Calculated properties

r2SCAN predicts that the neutral oxygen vacancy in strontium tantalum oxide SrTa2O6 (space group Pnma, no. 62) (site 8d at 0.02 0.53 0.28, O-rich) has an unrelaxed E_form of 6.56 eV and a change in total magnetic moment of 0.0 μB. r2SCAN predicts that the Ru-Rh-In compound RuRh3In4 (space group P4/mmm, no. 123) has an E_f of -0.41 eV/atom. r2SCAN gives the Cr-Fe-Rh compound CrFe5Rh6 (space group Immm, no. 71) a 3d-projected local density of states at the Fermi level per eV per chromium atom of 0.87, a 3d-projected local density of states at the Fermi level per eV per iron atom of 0.54 and a 4d-projected local density of states at the Fermi level per eV per rhodium atom of 0.26. HSE06+D3(BJ) predicts that a sheet of Ni3GaTe2 (two layers, turned 180°, Te over Ni) has an average DOS within approximately ±0.2 eV of the Fermi level of 0.403 states/eV per atom. MACE-MPA-0+D3(BJ) (machine-learned potential) predicts that the barium magnesium nitride BaMgN12 (space group F222, no. 22) has an ω_max(Γ) of the simulation cell of 2197 cm⁻¹. r2SCAN gives ordered Ba1.5Ca0.5PaN3 (space group C2/m, no. 12) an electron effective mass me* along the b direction of 0.33 m_0, an effective electron mass at 2° to the c direction of 0.40 m_0 and an electron effective mass m* along a direction tilted 2° from the reciprocal axis a* of 1.4 m_0. r2SCAN+rVV10 with HSE06 band edges gives gallium on the copper site in CuGa2AsTe2 (space group I-4m2, no. 119) (remark: further charges may be stable) an E(0/+2) - E_VBM of 0.64 eV and an E_CBM - E(0/+2) of 0.30 eV. r2SCAN gives HfZr3C4 (space group Pm-3m) an intensity reflection coefficient at 450 nm of 39 %, an intensity reflection coefficient at 550 nm of 43 %, an intensity reflection coefficient at 633 nm of 46 % and an intensity reflection coefficient at 650 nm of 46 %.